DFT results

r2SCAN+rVV10 with HSE06 band edges gives antisite Te on the Cd sublattice in BeCd$_3$Te$_4$ (P$\bar{4}$3m) (remark: further charges may be stable) a transition level above valence band (+2/+1) of 0.23 eV, a transition level below conduction band (+2/+1) of 1.87 eV, a transition level above valence band (+1/0) of 0.49 eV, a transition level below conduction band (+1/0) of 1.61 eV, a transition level above valence band (0/-2) of 1.34 eV and a transition level below conduction band (0/-2) of 0.76 eV.
BEEF-vdW predicts that B$_2$Co$_4$Nb (Cmmm) (no spin) has a density of states within about 0.2 eV of the Fermi level of 1.254 states/eV per atom.
BEEF-vdW gives K2CrO4 (Pnma) (remark: without LO-TO splitting) a top optical phonon of 921 cm⁻¹.
PBEsol predicts that P$_2$PdPtSr$_2$ (Pc) has a lowest optical phonon at the zone centre (negative if imaginary) of 78.25 cm⁻¹.